At the PBEsol+DMFT level, Fe4Pt3Ni9 [Cmmm] shows a largest lasting moment of a d shell in the paramagnet of 2.657 μB and a largest instantaneous moment of a d shell of 2.852 μB.